Crystal & Space group & Case & Functional & Minimum direct G0W0 band gap (HSE06 starting point) [eV] \\
\hline
YbSiN2 & P21/c & start: HSE06 & G₀W₀@HSE06 & 1.86 \\